Computed values

When monoclinic TiIn₂O₅ in C2, No. 5 is calculated with optB86b-vdW, the unit cell volume (16 atoms) is 211.5 Å³.

When rock-salt NaI is calculated with LAK, the unit cell volume is 272.0 Å³ and the number of atoms in the cell is 8.

When monoclinic InCuBr₄ in C2/m, No. 12 is calculated with DFT (LDA), the unit cell volume (Z = 2) is 302.3 Å³ and the volume per atom is 25.19 Å³.

We ran optB88-vdW on hexagonal Rh₆CaBaGe₄ in P6/mmm, No. 191 and found that its unit cell volume (12 atoms) is 222.0 Å³.

We ran HSE06+D3(BJ) on triclinic H₂InI₃Br₂ in P1, No. 1 and found that its unit cell volume is 257.9 Å³ and its number of atoms in the cell is 8.

When monoclinic Bi₂TeO₆ in P2₁/c, No. 14 is calculated with DFT (PBEsol), the unit cell volume (Z = 2) is 238.3 Å³.

We ran r2SCAN+SOC on triclinic AlInNa₂Se₃S in P1, No. 1 and found that its unit cell volume is 217.5 Å³ and its number of formula units Z is 1.

We ran DFT (PBEsol) on hexagonal AlZr₂N in P6₃/mmc, No. 194 and found that its unit cell volume (Z = 2) is 128.6 Å³.